DFT results

| crystal | symmetry | theory | result |
|---|---|---|---|
| BaRhSbO6 | P312 | r2SCAN | u_rms of Ba along c at 298 K 0.082 Å; r.m.s. amplitude of thermal vibration of Ba transverse to the c-axis at T = 298 K 0.107 Å; u_rms of Rh along c at 298 K 0.082 Å; r.m.s. amplitude of thermal vibration of Rh transverse to the c-axis at T = 298 K 0.069 Å; u_rms of Sb along c at 298 K 0.088 Å; r.m.s. amplitude of thermal vibration of Sb transverse to the c-axis at T = 298 K 0.069 Å |
| ZnSeO3·H2O | P21/c | r2SCAN+rVV10 | Zn rms displacement from equilibrium along a, ⟨u_a²⟩^(1/2), at 298 K 0.101 Å; rms displacement u_rms of Zn along [010] at T = 298 K 0.128 Å; u_rms of Zn along c at 298 K 0.094 Å; H rms displacement from equilibrium along a, ⟨u_a²⟩^(1/2), at 298 K 0.190 Å; rms displacement u_rms of H along [010] at T = 298 K 0.197 Å; u_rms of H along c at 298 K 0.171 Å |